Within DFT-r2SCAN, Ti2Ta3Nb2 (C2/m) is found to have a ρ × λ (worst axis) of 8.16 ×10⁻¹⁶ Ω m².
orthorhombic RbEuMnO3 (Cmcm, orthorhombic) was studied in DFT-HSE06, where its theoretical minimum direct energy gap equals 1.74 eV.
Within DFT (LDA), TaMoB2 (Amm2) is found to have a formation enthalpy of -0.7 eV/atom.
monoclinic BaUO2(PO4)F (P2_1/c, monoclinic) was studied in DFT-r2SCAN, where its mean Bader charge on barium atoms equals 1.73 e, its mean Bader charge on uranium atoms equals 3.14 e, its mean Bader charge on phosphorus atoms equals 3.87 e, its mean Bader charge on oxygen atoms equals -1.33 e and its mean Bader charge on fluorine atoms equals -0.77 e.
Within DFT-PBEsol, CoAg (P4/nmm) is found to have a total magnetic moment per atom of 0.8 Bohr magnetons per atom.
Within DFT-PBEsol, tetragonal SrIr4Ga2Ge4 (I-42m, tetragonal) is found to have a Voigt–Reuss–Hill shear modulus of 85.75 GPa, a VRH Young's modulus of 216.6 GPa, a C11 of 260.1 GPa, a C12 of 67.08 GPa, a C13 of 108.5 GPa and a C33 of 292.9 GPa.
orthorhombic SrSnSeTe (Pmm2, orthorhombic) was studied in DFT-r2SCAN, where its cell length a equals 4.470 Å, its b-axis lattice constant equals 6.365 Å and its cell length c equals 4.764 Å.
C5Bi4 (R3c) was studied in r2SCAN+D3(BJ), where its near-Fermi-level density of states (DOS, window half-width ≈ 0.4 eV) equals 0.204 states/eV per atom.